First-principles data

HgZn2Te3 [#9] by HSE06 with spin–orbit coupling → undoped Seebeck coefficient α at 600 K (scattering rate ∝ DOS) -955 μV K⁻¹, undoped Seebeck coefficient α at 900 K (scattering rate ∝ DOS) -636 μV K⁻¹
Pd5ZnSe [#123] by r2SCAN with spin–orbit coupling (remark: The undoped crystal's own electrons and holes change the coefficient by 10 μV/K or more up to 10²¹ per cm³ at 300 K, up to 10²¹ at 600 K and up to 10²¹ at 900 K, and the second set's often at heavier doping and lower temperature too. Those values hang on the overlap, and on giving electrons and holes the same relaxation time. r2SCAN can close a real gap. HSE06 gives these bands no gap) → undoped Seebeck coefficient α at room temperature (scattering rate ∝ DOS) 26 μV K⁻¹, undoped Seebeck coefficient α at 600 K (scattering rate ∝ DOS) 34 μV K⁻¹, undoped Seebeck coefficient α at 900 K (scattering rate ∝ DOS) 33 μV K⁻¹
SiTe [#8] by HSE06 with spin–orbit coupling → undoped Seebeck coefficient α at 600 K (scattering rate ∝ DOS) -440 μV K⁻¹, undoped Seebeck coefficient α at 900 K (scattering rate ∝ DOS) -245 μV K⁻¹
CuHg2GaS4 [I-4] by r2SCAN with spin–orbit coupling (remark: The undoped crystal's own electrons and holes change the coefficient by 10 μV/K or more up to 10¹⁸ per cm³ at 300 K, up to 10²⁰ at 600 K and up to 10²⁰ at 900 K, and the second set's often at heavier doping and lower temperature too. Those values, of which some even have their sign reversed, hang on the gap, and on giving electrons and holes the same relaxation time. r2SCAN usually makes a gap too narrow. HSE06 gives these bands a gap of 0.97 eV) → undoped Seebeck coefficient α at room temperature (scattering rate ∝ DOS) -193 μV K⁻¹, undoped Seebeck coefficient α at 600 K (scattering rate ∝ DOS) -88 μV K⁻¹, undoped Seebeck coefficient α at 900 K (scattering rate ∝ DOS) -61 μV K⁻¹
ordered Ga0.875Al0.125As [#216] by r2SCAN with spin–orbit coupling → undoped Seebeck coefficient α at 600 K (scattering rate ∝ DOS) -798 μV K⁻¹, undoped Seebeck coefficient α at 900 K (scattering rate ∝ DOS) -524 μV K⁻¹
AgScSnS4 [#74] by r2SCAN with spin–orbit coupling (remark: The undoped crystal's own electrons and holes change the coefficient by 10 μV/K or more up to 10¹⁹ per cm³ at 600 K and up to 10²⁰ at 900 K, and the second set's often at heavier doping and lower temperature too. Those values, of which some even have their sign reversed, hang on the gap, and on giving electrons and holes the same relaxation time. r2SCAN usually makes a gap too narrow. HSE06 gives these bands a gap of 0.92 eV) → undoped Seebeck coefficient α at room temperature (scattering rate ∝ DOS) -609 μV K⁻¹, undoped Seebeck coefficient α at 600 K (scattering rate ∝ DOS) -308 μV K⁻¹, undoped Seebeck coefficient α at 900 K (scattering rate ∝ DOS) -206 μV K⁻¹
BeZnSn2As4 [#121] by HSE06 with spin–orbit coupling → undoped Seebeck coefficient α at 600 K (scattering rate ∝ DOS) -430 μV K⁻¹, undoped Seebeck coefficient α at 900 K (scattering rate ∝ DOS) -365 μV K⁻¹
BaAg2GeSeS3 [#8] by r2SCAN with spin–orbit coupling (remark: The undoped crystal's own electrons and holes change the coefficient by 10 μV/K or more up to 10¹⁸ per cm³ at 900 K, and the second set's often at heavier doping and lower temperature too. Those values hang on the gap, and on giving electrons and holes the same relaxation time. r2SCAN usually makes a gap too narrow. HSE06 gives these bands a gap of 1.44 eV) → undoped Seebeck coefficient α at 600 K (scattering rate ∝ DOS) -637 μV K⁻¹, undoped Seebeck coefficient α at 900 K (scattering rate ∝ DOS) -445 μV K⁻¹